First-principles data

| Crystal | Space group | Functional | Remark | Formation energy [eV per atom] |
|---|---|---|---|---|
| AuInGe2O6 | R3 | SCAN+rVV10 | doubtful: it includes the strain energy of another functional's geometry | -1.3 |